Simulation summary

SnZn3Se2Te2 (space group Amm2) by PBEsol -> minimum optical phonon frequency ω_min at the Γ point (imaginary modes negative) 29.93 cm^-1
cubic Laves phase TiCo2 by PET-MAD-S 1.6 (machine-learned potential) -> minimum optical phonon frequency ω_min at the Γ point (imaginary modes negative) 46.26 cm^-1
NbRh3 (space group Pm-3m), +3% biaxial strain parallel to (110) by WC -> minimum optical phonon frequency ω_min at the Γ point (imaginary modes negative) 102.3 cm^-1
Be2SrAs2 (space group P-3m1) by SOGGA -> minimum optical phonon frequency ω_min at the Γ point (imaginary modes negative) 69.23 cm^-1
ZrSn3S7Se (space group P3m1), applied [11-20]–[1-100] shear of +2.25% by rVV10 -> minimum optical phonon frequency ω_min at the Γ point (imaginary modes negative) 18.90 cm^-1
RbKLi2Se2 (space group P4mm), -1.5% biaxial strain parallel to (110) by r2SCAN+D3(BJ) -> minimum optical phonon frequency ω_min at the Γ point (imaginary modes negative) 79.72 cm^-1, mean clamped-ion dielectric constant 3.782, directionally averaged long-wavelength refractive index 1.945
In3AlAsSb3 (space group P3m1) by PET-OMAD-S (machine-learned potential) -> minimum optical phonon frequency ω_min at the Γ point (imaginary modes negative) 29.92 cm^-1
Cu4SnSiS6 (space group Cm), -2.4% biaxial strain parallel to (001) by r²SCAN -> minimum optical phonon frequency ω_min at the Γ point (imaginary modes negative) 64.93 cm^-1